AlB₇N₈ in Cm; PBE+D3(BJ); cell volume V 295.3 Å³; number of formula units Z 2
LaAgSi₂ in Cmcm; DFT-r2SCAN; cell volume 328.2 Å³; number of atoms in the cell 16
delafossite CuGaO2 in R-3m; revPBE; unit-cell volume (hexagonal axes, Z = 3) 139.6 Å³; volume per atom 11.63 Å³
Sc6TeS4 in C2/m; r2SCAN+rVV10; unit cell volume (22 atoms) 434.4 Å³
SrMg₅P₄ in P3̄m1; DFT-PBEsol; unit-cell volume 209.5 Å³; number of atoms in the cell 10; volume per atom 20.95 Å³
Pd₈CuSi₂ in Immm; DFT-r2SCAN; cell volume (Z = 2) 314.6 Å³; volume per atom 14.30 Å³
Li₂CdSn in Fm3̄m; DFT-PBE; unit cell volume (Z = 4) 306.3 Å³
Li₂CaPbBr₆ in R3; DFT-r2SCAN; unit cell volume (hexagonal axes, Z = 3) 868.9 Å³; volume per atom 28.96 Å³
GeSiO₄ in Pc; rigid-ion Morse (force field) (remark: doubtful); volume of the unit cell 218.1 Å³; number of formula units Z 2; volume per atom 18.17 Å³
CoFePdNi in P2/m; DFT-PBEsol; cell volume V 47.46 Å³; number of formula units Z 1
Hf2SnSe6 in C2/m; r2SCAN+D3(BJ); unit cell volume 465.2 Å³; number of formula units Z 2
Ag₂HgPbS₂Te₂ in Fmm2; r2SCAN+SOC; unit cell volume 952.3 Å³; number of formula units Z 4
half-Heusler NaMgP; DFT-r2SCAN; unit cell volume (Z = 4) 251.9 Å³
ordered In₀.₂₅Ga₀.₇₅P in R3m; GFN1-xTB (tight binding); unit-cell volume (hexagonal axes, 24 atoms) 555.6 Å³
CsNaLi₄Bi₂ in P3m1; DFT-PBEsol; volume of the unit cell 243.8 Å³; number of formula units Z 1; volume per atom 30.48 Å³
Nb3Mn8In in Cm; DFT-r2SCAN; cell volume V (24 atoms) 360.0 Å³; volume per atom 15.00 Å³